r²SCAN gives the (001) surface of γ-TeO2 in P212121 (ending in O over Te) a specific surface energy of 0.48 J m⁻².
r²SCAN predicts that the (10-11) surface plane of intermetallic YCo3Ni2 in P6/mmm has a specific surface energy of 2.15 J m⁻².
PET-OMAD-S+D3(BJ) (machine-learned potential) gives the (010) surface plane of CaYCuTe3 (calcium yttrium copper telluride) in P2_1/m (6.3 Å film) a specific surface energy of 1.08 J m⁻².
r²SCAN gives the (010) surface plane of Sr2Ag(AsO4)2 in C2/m (terminated by a half layer of O over Sr2AgAs2O4) a specific surface energy of 0.63 J m⁻².
r²SCAN predicts that the (110) surface plane of intermetallic Ti2NbTl in Cmcm has a specific surface energy of 1.55 J m⁻².
r²SCAN gives the (02-21) surface plane of intermetallic ZrNb2Fe5 in R3m a specific surface energy of 2.49 J m⁻².
r²SCAN+U predicts that the (010) surface of Ba2CrO4 in P21/c (ending in half a plane of Ba2O2 over Ba, pattern: 1 of 2 that end so) has a specific surface energy of 0.71 J m⁻².
r²SCAN predicts that the (302) surface plane of Ti5Si4 (titanium silicide) in P4_12_12 has a specific surface energy of 2.14 J m⁻².
optPBE-vdW gives the (10-10) surface of CuAuO2 in P63/mmc (12.9 Å film) (remark: doubtful: it includes the strain energy of another functional's geometry) a specific surface energy of 0.51 J m⁻².
mBEEF gives the (11-20) surface plane of RbLi2InCl6 (rubidium lithium indium chloride) in R-3 (12.7 Å film) (remark: doubtful: it includes the strain energy of another functional's geometry) a specific surface energy of 0.17 J m⁻².
r²SCAN predicts that the (101) surface plane of Cr3Si4 (chromium silicide) in I4/mmm (terminated by Si over Cr, Si, Cr, Si and Cr) has a specific surface energy of 2.65 J m⁻².
HSEsol predicts that the (110) surface of VCu3O6 in Cmc21 (13.2 Å film) (remark: doubtful: it includes the strain energy of another functional's geometry) has a specific surface energy of 0.69 J m⁻².
HSE06 gives the (100) surface plane of intermetallic V7Cr in I4/mmm (8.3 Å film) (remark: doubtful: it includes the strain energy of another functional's geometry) a specific surface energy of 2.66 J m⁻².
r²SCAN gives the (01-12) surface plane of intermetallic Dy2Ir3Al in R-3m a specific surface energy of 1.79 J m⁻².
r²SCAN+SOC predicts that the (11-20) surface plane of CaSn2Te3 (calcium tin telluride) in P-3m1 (11.1 Å film) (remark: doubtful: it includes the strain energy of another functional's geometry) has a specific surface energy of 0.44 J m⁻².
r²SCAN+rVV10 predicts that the (110) surface plane of Cs2AgSbCl6 double perovskite in Fm-3m (terminated by a half layer of Cl over Cs2AgSbCl2) has a specific surface energy of 0.29 J m⁻².
r²SCAN+U gives the (10-12) surface of CsFe3(SeO3)2F6 in P-3m1 (ending in F over O) a specific surface energy of 0.61 J m⁻².
r²SCAN predicts that the (101) surface of YMoC2 in Pnma has a specific surface energy of 1.64 J m⁻².
r²SCAN+rVV10 gives the (001) surface plane of SrSn2Se3 (strontium tin selenide) in Immm (terminated by SnSe over SrSe) a specific surface energy of 0.46 J m⁻².
r²SCAN+rVV10 predicts that the (001) surface plane of Y5BiTe5 (yttrium bismuth telluride) in C2/m (terminated by a half layer of Te over YTe) has a specific surface energy of 0.74 J m⁻².
r²SCAN predicts that the (010) surface of CeRu2B2 in Fddd (ending in B over CeRu2) has a specific surface energy of 2.09 J m⁻².
PET-OMAD-S (machine-learned potential) predicts that the (100) surface plane of intermetallic LaAu2ZnAl in I-4m2 (4.2 Å film) has a specific surface energy of 1.10 J m⁻².
r²SCAN predicts that the (100) surface plane of Cs4SiI3 in I-43m has a specific surface energy of 0.07 J m⁻².
PBEsol predicts that the (11-20) surface of Ti2GaN in R3m (8.9 Å film) has a specific surface energy of 2.36 J m⁻².